DFT results

Within PBEsol, Mn3CoB4 (space group Pm) is found to have a mean spin polarization of the phonon-limited electrical conductivity of -17 %, a max. current spin polarization P_max over all directions (e–ph scattering only) of 44 %, a magnitude of the mean spin polarization P of the phonon-limited conductivity of 17 % and a phonon-limited resistivity along the most conductive direction at 300 K of 52.75 μΩ·cm.